Simulation summary

Within r²SCAN+rVV10, YInSeS in P$\bar{6}$m2, #187 is found to have a root-mean-square displacement of sulfur along the c axis at 298 K of 0.104 Å and a square root of the mean-square displacement (MSD) of S along an axis normal to c at 298 K of 0.101 Å.

K2Ni3S4 in Fddd was studied in r²SCAN, where its root-mean-square displacement of sulfur atoms along a at 298 K equals 0.120 Å, its r.m.s. amplitude of vibration of sulfur parallel to the b axis at 298 K equals 0.121 Å and its root-mean-square displacement of sulfur along the c axis at 298 K equals 0.122 Å.